First-principles data

With DFT (r2SCAN), we obtain for CdMgS$_2$ [No. 156] a volume of the unit cell of 96.12 Å³ and a number of formula units Z of 1.
With DFT (PBEsol), we obtain for Cd$_4$S$_3$O [No. 215] a volume of the conventional unit cell of 177.4 Å³ and a number of atoms in the cell of 8.
Calculations on CrHgF$_6$ [No. 148] with hybrid DFT (HSE06) yield a volume of the conventional unit cell (hexagonal axes, Z = 3) of 357.7 Å³.
Calculations on Fe14Si4Te5 [Cmmm] with DFT (r2SCAN) yield a volume of the conventional unit cell (Z = 2) of 725.4 Å³.
Calculations on InCdSbS [No. 160] with DFT (PBEsol) yield a cell volume (hexagonal axes) of 357.8 Å³ and a number of atoms in the cell of 12.
With PET-OMat-S (machine-learned potential), we obtain for WHfN$_2$ [No. 164] a cell volume of 43.99 Å³, a number of atoms in the cell of 4 and a volume per atom of 11.00 Å³.
With PET-OMat-S+D3(BJ) (machine-learned potential), we obtain for alpha-quartz silica a volume of the unit cell of 113.9 Å³ and a number of atoms in the cell of 9.
With revPBE+D3(BJ), we obtain for BN [F-43m] a cell volume (Z = 4) of 46.41 Å³.
Calculations on TiMo4 [Fmmm] with PET-MAD-S 1.6 (machine-learned potential) yield a volume of the unit cell (Z = 4) of 317.0 Å³.
Calculations on MnMg$_6$SrO$_8$ [No. 123] with r2SCAN+U yield a cell volume V of 173.8 Å³ and a number of atoms in the cell of 16.
With DFT (r2SCAN), we obtain for BiSc$_4$Ag$_2$AsSe$_4$ [No. 21] a volume of the conventional unit cell of 697.7 Å³, a number of atoms in the cell of 24 and a volume per atom of 29.07 Å³.
With DFT (PBEsol), we obtain for HgSn$_2$Pb$_3$Te$_6$ [No. 12] a conventional cell volume of 755.9 Å³ and a number of formula units Z of 2.
Calculations on PaScBa$_2$O$_6$ [No. 225] with DFT (r2SCAN) yield a volume of the unit cell (Z = 4) of 627.2 Å³ and a volume per atom of 15.68 Å³.
With DFT (r2SCAN), we obtain for Hg$_5$Mg$_2$STe$_6$ [No. 8] (remark: doubtful: two programs disagree under PBEsol) a conventional cell volume of 936.0 Å³ and a number of atoms in the cell of 28.
With DFT (r2SCAN), we obtain for Al$_7$As$_3$Bi$_4$ [No. 160] a unit cell volume (hexagonal axes) of 1173 Å³ and a number of atoms in the cell of 42.
With hybrid DFT (HSE06), we obtain for ordered Sn$_{0.5}$Si$_{0.5}$P [No. 122] a unit cell volume of 342.2 Å³ and a number of atoms in the cell of 16.